First-principles data

MoN$_2$F$_4$ (P$\bar{1}$, triclinic) by r²SCAN+U+rVV10 -> cell volume V (7 atoms) 109.5 Å³, volume per atom 15.65 Å³
Sc$_3$ZrPd$_2$ (P4/mmm, tetragonal) by PET-OMat-S (machine-learned potential) -> unit cell volume (6 atoms) 120.0 Å³
SrTaNO2 (P4mm) by WC -> unit cell volume (Z = 1) 66.58 Å³, volume per atom 13.32 Å³
Na$_3$H$_2$I (Immm, orthorhombic) by DFT (PBEsol) -> conventional cell volume 239.7 Å³, number of atoms in the cell 12
BaCaMo$_4$O$_8$ (Amm2, orthorhombic) by r²SCAN+D3(BJ) -> cell volume V 329.3 Å³, number of formula units Z 2
m-GaTe by r²SCAN+D3 -> unit cell volume 732.2 Å³, number of atoms in the cell 24
B11 TiAg by rVV10 -> conventional cell volume 70.64 Å³, number of atoms in the cell 4
c-BAs by DFT (PBE) -> conventional cell volume (8 atoms) 111.7 Å³
rock-salt ZrN (Fm$\bar{3}$m, cubic) by DFT (r2SCAN) -> unit cell volume 96.58 Å³, number of atoms in the cell 8
In3Al2N4Sb (R3m) by DFT (r2SCAN) -> unit-cell volume (hexagonal axes) 495.1 Å³, number of atoms in the cell 30, volume per atom 16.50 Å³
Mg7Al22O40 (Cm) by DFT (r2SCAN) -> volume of the conventional unit cell 1296 Å³, number of atoms in the cell 138
RbZnSb$_2$ (I4/mmm, tetragonal) by DFT (r2SCAN) -> unit cell volume (16 atoms) 520.2 Å³
C54 TiGe$_2$ by MACE-MPA-0 (machine-learned potential) -> volume of the unit cell 385.1 Å³, number of formula units Z 8
CoAgAl4 (R-3m) by DFT (PBE) -> cell volume (hexagonal axes) 307.0 Å³, number of formula units Z 3
Zn$_2$GeSiN$_4$ (Pc, monoclinic) by DFT (PBE) -> volume of the conventional unit cell 178.2 Å³, number of atoms in the cell 16
PbSnO$_2$Se (I4mm, tetragonal) by SevenNet-0 (machine-learned potential) -> volume of the unit cell 179.9 Å³, number of formula units Z 2
VFeNiAl (F-43m) by DFT (r2SCAN) -> unit-cell volume 189.3 Å³, number of atoms in the cell 16
MgSc$_3$Ag$_2$ (P4/mmm, tetragonal) by DFT (PBEsol) -> cell volume V 122.6 Å³, number of atoms in the cell 6, volume per atom 20.44 Å³
In2Ga2P3As (Amm2) by WC -> volume of the unit cell 375.9 Å³, number of formula units Z 2, volume per atom 23.49 Å³
Sn$_2$Ge$_3$Se$_2$Te$_3$ (Imm2, orthorhombic) by hybrid DFT (HSE06) -> unit-cell volume 558.1 Å³, number of atoms in the cell 20
HfZr$_2$ (P6$_3$/mmc, hexagonal) by DFT (r2SCAN) -> unit cell volume (Z = 2) 138.6 Å³, volume per atom 23.10 Å³
CuIn2SbSe2 (F222) by PET-MAD-S 1.6 (machine-learned potential) -> cell volume V (24 atoms) 666.9 Å³, volume per atom 27.79 Å³
FeCo$_4$As$_4$ (I4/m, tetragonal) by DFT (r2SCAN) -> unit cell volume (18 atoms) 266.0 Å³
CuHg$_2$BSe$_3$S (P1, triclinic) by PET-MAD-S 1.6+D3(BJ) (machine-learned potential) -> unit cell volume (8 atoms) 170.0 Å³
LaAlGe (P$\bar{6}$m2, hexagonal) by WC -> unit cell volume 69.03 Å³, number of atoms in the cell 3
A15 V$_3$Ga by vdW-DF3-opt1 -> cell volume (Z = 2) 105.5 Å³, volume per atom 13.18 Å³
La2YLuO6 (Pm) by DFT (PBE) -> volume of the unit cell 150.4 Å³, number of formula units Z 1
B20 PtAl (P213) by CHGNet 0.3.0 (machine-learned potential) -> unit-cell volume 119.3 Å³, number of atoms in the cell 8
tetragonal SrZrO$_3$ by CHGNet 0.3.0 (machine-learned potential) -> volume of the unit cell 287.6 Å³, number of atoms in the cell 20
CdBeSSe (Pmm2, orthorhombic) by PET-MAD-S 1.6 (machine-learned potential) -> volume of the conventional unit cell 83.10 Å³, number of atoms in the cell 4
K$_4$CaSnSe$_2$Te$_2$ (Pm, monoclinic) by DFT (PBEsol) -> cell volume (Z = 1) 401.6 Å³
Li2IrIn (F-43m) by DFT (PBEsol) -> unit cell volume (16 atoms) 241.9 Å³, volume per atom 15.12 Å³